Simulation summary

| Compound | Symmetry | Functional | Result |
|---|---|---|---|
| monoclinic barium tin antimonide Ba3Sn2Sb4 | C2/c, no. 15 | r2SCAN+rVV10 | EFG tensor eigenvalue V_zz for Sn -7.99 ×10²¹ V/m²; electric field gradient asymmetry η at the tin nucleus 0.50 |
| trigonal calcium silver zinc antimonide Ca3Ag2Zn2Sb4 | P-3m1, no. 164 | r2SCAN+rVV10 | EFG tensor eigenvalue V_zz for Ag 14.8 ×10²¹ V/m²; electric field gradient asymmetry η at the silver nucleus 0.00; EFG tensor eigenvalue V_zz for Zn -0.62 ×10²¹ V/m²; electric field gradient asymmetry η at the zinc nucleus 0.00; Zn quadrupolar coupling magnitude 1.84 MHz; highest nuclear quadrupole resonance frequency of zinc 0.551 MHz |